Computed values

Compound & Space group & Functional & Result \\
\hline
orthorhombic BaC8 & #70 & r2SCAN & barium 5d density of states at the Fermi energy per eV per barium atom 0.35; carbon 2p density of states at the Fermi energy per eV per carbon atom 0.14 \\
monoclinic Ni8Al2Si & #12 & r2SCAN & nickel 3d density of states at the Fermi energy per eV per nickel atom 0.86; aluminum 3p density of states at the Fermi energy per eV per aluminum atom 0.26; silicon 3p density of states at the Fermi energy per eV per silicon atom 0.28 \\
monoclinic NaNp2F8 & #12 & r²SCAN+U & neptunium 6d density of states at the Fermi energy per eV per neptunium atom 0.070; neptunium 5f density of states at the Fermi energy per eV per neptunium atom 4.01; fluorine 2p density of states at the Fermi energy per eV per fluorine atom 0.059 \\
Sc3P2Se & P-3m1 & r2SCAN & scandium 3d density of states at the Fermi energy per eV per scandium atom 0.41; phosphorus 3p density of states at the Fermi energy per eV per phosphorus atom 0.041; selenium 4p density of states at the Fermi energy per eV per selenium atom 0.046 \\